[MACE-MPA-0 (machine-learned potential)] trigonal ZrCrGaC (No. 156): cell volume (Z = 4) = 221.3 Å³
[M06-SX] orthorhombic Ba4SSe3 (No. 65): unit cell volume = 580.5 Å³, number of atoms in the cell = 16
[r²SCAN] cubic ErV2Al20 (No. 227): conventional cell volume (184 atoms) = 2972 Å³
[GGA-PBEsol] hexagonal Ta5Ge3 (No. 193): volume of the conventional unit cell (Z = 2) = 263.0 Å³
[r²SCAN] cubic Rb2GeF6 (No. 225): volume of the unit cell (Z = 4) = 612.6 Å³
[r²SCAN] orthorhombic Ti2Ta3NbMo10 (No. 47): cell volume V = 258.8 Å³, number of formula units Z = 1
[GGA-PBEsol] Mg2Zn3CdO6 (Cm): unit-cell volume (24 atoms) = 300.6 Å³
[r²SCAN] L21 TiMnCo2: conventional cell volume = 200.0 Å³, number of formula units Z = 4
[SevenNet-0 (machine-learned potential)] MgZn5Te6 (R3): cell volume (hexagonal axes, 36 atoms) = 1093 Å³
[GGA-PBEsol] ScAlSe2Te (Imm2): unit cell volume (Z = 2) = 249.6 Å³
[r²SCAN] B-Ta2O5: volume of the unit cell (28 atoms) = 336.8 Å³
[PBE0] tetragonal EuIrGe3 (No. 107): unit cell volume = 198.3 Å³, number of formula units Z = 2
[SCAN] hexagonal Rb3P (No. 194): volume of the unit cell (Z = 2) = 322.0 Å³
[r2SCAN+D3(BJ)-ATM] trigonal BaZnOS (No. 156): cell volume V (4 atoms) = 84.75 Å³, volume per atom = 21.19 Å³
[r2SCAN+U] Cr8Hf7SnF48 (I4/mmm): conventional cell volume = 2203 Å³, number of atoms in the cell = 128
[PET-MAD-S 1.6 (machine-learned potential)] tetragonal La4Ru4Si3Ge (No. 107): volume of the conventional unit cell = 520.0 Å³, number of formula units Z = 2
[r2SCAN+rVV10] Ruddlesden-Popper Sr2TiO4 (No. 139): cell volume (Z = 2) = 188.6 Å³
[r2SCAN+rVV10] monoclinic LiBa3Pb3 (No. 12): unit cell volume = 1042 Å³, number of atoms in the cell = 28
[GGA-PBEsol] tetragonal SrPt2GeSi (No. 129): unit cell volume = 187.0 Å³, number of formula units Z = 2
[r2SCAN+U] triclinic Co3Cr4(PO4)6 (No. 2): unit-cell volume (37 atoms) = 400.0 Å³
[r²SCAN] trigonal SrZn2Te3 (No. 164): volume of the unit cell = 167.5 Å³, number of atoms in the cell = 6
[SevenNet-0 (machine-learned potential)] hexagonal Ti3S (No. 182) (remark: doubtful: it relaxed to a cell whose proportions differ from the given one's by over 8%): unit-cell volume (8 atoms) = 134.8 Å³, volume per atom = 16.85 Å³
[r²SCAN] CsMgGaF6 (Imma): volume of the unit cell (36 atoms) = 537.1 Å³
[PET-OMat-S (machine-learned potential)] tetragonal FeNi5 (No. 123): unit cell volume (6 atoms) = 65.40 Å³, volume per atom = 10.90 Å³
[optB86b-vdW] ScGaN2 (R-3m): cell volume V (hexagonal axes) = 125.4 Å³, number of formula units Z = 3
[vdW-DF3-opt2] hexagonal InGaS3 (No. 194): unit cell volume = 213.6 Å³, number of atoms in the cell = 10
[DFT-LDA] tetragonal Co4Pt5Cd (No. 123): unit cell volume = 132.9 Å³, number of formula units Z = 1
[r2SCAN+rVV10] rhombohedral LiAl(CO3)2 (No. 148): conventional cell volume (hexagonal axes) = 255.6 Å³, number of atoms in the cell = 30
[PET-MAD-S 1.6 (machine-learned potential)] monoclinic WAlO4 (No. 14): unit cell volume (12 atoms) = 121.7 Å³, volume per atom = 10.14 Å³
[PET-MAD-S 1.6 (machine-learned potential)] hexagonal WN (No. 186): unit cell volume = 47.38 Å³, number of atoms in the cell = 4
[GGA-PBEsol] cubic PdNiInSn (No. 216): volume of the unit cell = 263.6 Å³, number of atoms in the cell = 16
[r²SCAN] orthorhombic LiSrTa2O6(OH) (No. 40): unit cell volume = 576.5 Å³, number of atoms in the cell = 48